{"formula": "hexagonal FeInO3", "sg": "P6_3/mmc", "xc": "PBE with spin-orbit coupling, self-consistent", "self-consistent anisotropy constant K in PBE [MJ/m³]": 4.29, "self-consistent anisotropy energy per magnetic atom in PBE [meV]": 1.583}